Simulation summary

cubic scandium oxide (Ia-3), H–vacancy defect pair (H_i–v_Sc)
functional: DFT-HSE06
remark: the host may rearrange around v_Sc–H_i(+2)
total magnetization for charge state q = +2: 2 Bohr magnetons

Ba2LaAgF8 (I4/mmm)
functional: HSE06+BSE
remark: doubtful
lowest direct exciton binding energy: 2.535 eV
RI at 589 nm (incl. excitons): 1.583

Fe5NiRh2 (I4/mmm)
functional: DFT-r2SCAN
average atomic basin volume of iron from Bader analysis: 11.0 Å³
average atomic basin volume of nickel from Bader analysis: 12.5 Å³
average atomic basin volume of rhodium from Bader analysis: 16.3 Å³

Cu2HgS2SeSiTe (Cm), [100] axis strained uniaxially by -1.5%
functional: DFT-PBEsol
strain energy: 1.434 meV per atom
axial stress under uniaxial loading (tensile positive): -1.411 GPa